Simulation summary

## Cs2TaSeCl5 (I4mm, tetragonal)
r2SCAN+rVV10 results
energy separation between the two highest valence bands: 0.00 eV

## Pt5Zn4Ga(501) surface (Pmmm, orthorhombic)
r2SCAN results
surface energy: 1.32 J/m²

## SrAu2Si (Cmcm, orthorhombic)
r2SCAN results
bare intraband plasma frequency ħω_p: 3.68 eV
unscreened plasma energy (minimum over polarisation directions): 2.89 eV
lowest plasmon energy ħω_pl: 12.35 eV
quasi-static Q_LSPR (−ε1/ε2) at 633 nm: 0.00
solar absorptance αs (opaque): 48 %
luminous transmittance of a 10 nm thick film: 36 %

## Tl3Al2(PO4)3 (Pnma, orthorhombic)
r2SCAN results
energy above the convex hull: 0.0 meV atom⁻¹
E_coh: 5.29 eV/atom
mass density: 5.55 g cm⁻³
ΔEf with SOC: -2.375 eV/atom

## Nb2Ir2In(100) surface (P4/mbm, tetragonal), 7.7-Å-thick slab
r2SCAN results
computed energy band gap: 0.00 eV

## β-MoGe2 (I4/mmm), neutral Mo vacancy, Mo-rich
r2SCAN results
formation energy E_f: 2.25 eV

## SrPt2Ga2 (P4/nmm)
r2SCAN results
CIE 1976 lightness: 83
color coordinate a*: -1
b* coordinate in CIELAB colour space: 6
chroma C*: 6

## Zn2Pt2SnO8 (Pm, monoclinic)
r2SCAN results
incompressibility: 193 GPa